Calculated properties

Formula; Symmetry; Theory; Result
monoclinic Ba2LaOsO6; C2/m; r²SCAN; "E above hull 0.0 meV/atom; atomization energy per atom 5.99 eV atom⁻¹; density 7.35 g cm⁻³; ΔHf (incl. SOC) -2.679 eV atom⁻¹"
triclinic C6H10NNaO9S; P-1; r2SCAN+rVV10; "E above hull 244 meV/atom; atomization energy per atom 4.48 eV atom⁻¹; density 1.90 g cm⁻³"